Computed values

Li2CdW2O8 (space group P-1, no. 2) was studied in r2SCAN, where its energy above hull equals 6 meV/atom, its cohesive energy equals 5.56 eV/atom, its density equals 7.03 g/cm³ and its formation energy with spin-orbit coupling equals -2.247 eV/atom.
Ca3Ni7Cu2 (space group R-3m) was studied in r2SCAN, where its bulk modulus equals 112 GPa.
AcScTeO6 (space group P312, no. 149) (-1% uniaxial strain along [0001]) was studied in PBEsol+D3(BJ), where its lowest optical phonon at the zone centre (negative if imaginary) equals 76.87 cm⁻¹.
Within r2SCAN+rVV10 shifted to the HSE06 gap, C2H5IN6PbS (space group P21/c, no. 14) is found to have a refractive index at 589 nm (at 23° from c) of 2.05, a refractive index at 589 nm (along b) of 2.12 and a refractive index at 589 nm (at 40° from a) of 2.16.
C18H14O2Se2 (space group P-1, no. 2) was studied in rVV10, where its lowest optical phonon at the zone centre (negative if imaginary) equals 43.38 cm⁻¹.
monoclinic InSe (space group C2/m, no. 12) was studied in r2SCAN+rVV10, where its mean electron mass equals 0.26 m_e. In the lab, InSe (phase not stated) shows an electron mass of 0.143 m_e.
beta-Ta2H (space group C222, no. 21) was studied in r2SCAN, where its bulk modulus equals 214 GPa.
Ga3AlP3N (space group Amm2, no. 38) was studied in HSE06, where its calculated band gap equals 0.2 eV.
Ta4MnFe3 (space group P4/mmm) was studied in r2SCAN, where its mean Bader charge (Ta) equals 0.81 e, its mean Bader charge (Mn) equals -0.73 e and its mean Bader charge (Fe) equals -0.84 e.
Within r2SCAN+rVV10, NiCd2In (space group P63/mmc, no. 194) is found to have a shear modulus of 35 GPa and a Young's modulus of 92 GPa.
Within r2SCAN, La4PdGe (space group Pmmn) is found to have a colour CIELAB (L*) of 80, a colour CIELAB (a*) of -3, a colour CIELAB (b*) of 3 and a colour CIELAB (C*) of 4.
Within HSE12, the (010) surface plane of ordered In0.25Al0.75Sb (space group Cm, no. 8) (6.6 Å film) is found to have a calculated smallest direct gap of 0.929 eV.
ordered Cs1.5Rb0.5KBi (space group P3m1, no. 156) was studied in r2SCAN+rVV10, where its mean electron mass equals 0.16 m_e.
TiSnO4 (space group I-4m2) was studied in DD-RSH-CAM, where its calculated band gap equals 5.3 eV.
Ca5Ga2P6 (space group Pbam) was studied in r2SCAN, where its electron density of states mass equals 0.77 m_e, its effective density of conduction states at 300 K equals 1.7e+19 per cm³, its distance to the next conduction band equals 0.00 eV, its hole mass equals 0.60 m_e, its hole density of states mass equals 2.4 m_e and its effective density of valence states at 300 K equals 9.1e+19 per cm³.
ZrIr2Ni (space group P4/mmm) was studied in HSE12s, where its elastic constant C13 equals 196.6 GPa, its elastic constant C33 equals 401.1 GPa, its elastic constant C44 equals 161.4 GPa, its Poisson's ratio (Hill average) equals 0.276, its longitudinal speed of sound in a polycrystal equals 5.385 km/s and its transverse speed of sound in a polycrystal equals 2.997 km/s.
Within r2SCAN+rVV10 shifted to the HSE06 gap, K2Ag2PaSe4 (space group C2/m, no. 12) is found to have a refractive index at long wavelengths of 2.34, an electronic permittivity of 5.50, a refractive index at 589 nm of 2.48, a birefringence at long wavelengths of 0.140, a birefringence at 589 nm of 0.181 and an onset of direct absorption at 1 per μm of 2.22 eV.
SrCu2BSe4 (space group I-42m, no. 121) was studied in r2SCAN, where its field gradient Vzz (Se) equals -23.9 ×10²¹ V/m² and its field gradient's asymmetry (Se) equals 0.35.
Within r2SCAN, GdY15O24 (space group C2, no. 5) (at 600 K) is found to have a lattice thermal conductivity of 5.5 W/(m K), an isotopically pure lattice thermal conductivity of 5.5 W/(m K), a lattice thermal conductivity in 100 nm grains of 3.7 W/(m K), a lattice thermal diffusivity of 2.1 mm²/s, an isochoric heat capacity of 2.61 MJ/(m³ K) and a heat capacity weighted anharmonic linewidth percent of frequency of 3.0.
Lu4S (space group R-3m, no. 166) (on the lattice of Sc4S) was studied in PBEsol, where its lowest optical phonon at the zone centre (negative if imaginary) equals 47.12 cm⁻¹.
KTiF4 (space group Pnma) was studied in r2SCAN+U, where its energy of formation equals -3.5 eV/atom.
CaB2C2 (space group Pnnm, no. 58) was studied in AM05, where its calculated band gap equals 0.0 eV.
P-type transport in ordered Ga0.2Al0.8P (space group Imm2, no. 44) was studied in HSE06 with spin–orbit coupling, where its highest power factor over relaxation time (300 K) equals 19 ×10¹⁰ W/(m K² s), its highest power factor over relaxation time (600 K) equals 49 ×10¹⁰ W/(m K² s) and its highest power factor over relaxation time (900 K) equals 83 ×10¹⁰ W/(m K² s).
Within r2SCAN, Ba3Ni4In4 (space group I-43m, no. 217) is found to have a wavelength (dip in reflectance) of 410 nm and a reflectance (dip in reflectance) of 41 %.
A Cr(Bi) center in YBiO4 (space group P2/c, no. 13) was studied in HSE06 (remark: further charges may be stable), where its transition level above valence band (+1/0) equals 1.87 eV and its transition level below conduction band (+1/0) equals 0.29 eV.
Pr3Ni6Si2 (space group Im-3m) was studied in r2SCAN, where its shear modulus equals 57.2 GPa, its Young's modulus equals 146 GPa, its Poisson ratio equals 0.28, its density equals 7.72 g/cm³, its hydrostatic bulk modulus equals 111 GPa and its universal anisotropy index equals 0.23.
Within r2SCAN, Sr4NiZn3 (space group Pmm2, no. 25) is found to have a wavelength (dip in reflectance) of 390 nm and a reflectance (dip in reflectance) of 49 %.
Within r2SCAN+rVV10, ordered PbSe0.5Te0.5 (space group Fd-3m, no. 227) (remark: doubtful: it includes the strain energy of another functional's geometry) is found to have an energy of formation of -0.6 eV/atom.
HfSiS (space group P4/nmm) was studied in r2SCAN, where its mean ε2 of the transitions between bands from 800 to 2500 nm equals 11.1, its mean absorption of a small sphere in water from 700 to 1350 nm equals 6.3 μm² per μm³ and its mean absorption of a small sphere in water from 400 to 700 nm equals 11.9 μm² per μm³.
Y3CuAu2 (space group P-3m1, no. 164) was studied in r2SCAN, where its volume equals 22 Å³/atom.
Within r2SCAN with spin–orbit coupling, conduction-band electrons in SrInF5 (space group C2/c, no. 15) is found to have a Seebeck coefficient at 300 K (doping 1e+18 per cm³) of -434 μV/K, a Seebeck coefficient at 300 K (doping 1e+19 per cm³) of -241 μV/K and a Seebeck coefficient at 300 K (doping 1e+20 per cm³) of -84 μV/K.
Within r2SCAN with spin–orbit coupling, conduction-band electrons in Pd3Bi2S2 (space group I213, no. 199) (remark: The undoped crystal's own electrons and holes change the coefficient by 10 μV/K or more up to 10²¹ per cm³ at 300 K, up to 10²¹ at 600 K and up to 10²¹ at 900 K, and the second set's often at heavier doping and lower temperature too. Those values hang on the overlap, and on giving electrons and holes the same relaxation time. r2SCAN can close a real gap) is found to have a highest power factor over relaxation time (300 K) of 0.36 ×10¹⁰ W/(m K² s), a highest power factor over relaxation time (600 K) of 0.70 ×10¹⁰ W/(m K² s) and a highest power factor over relaxation time (900 K) of 0.84 ×10¹⁰ W/(m K² s).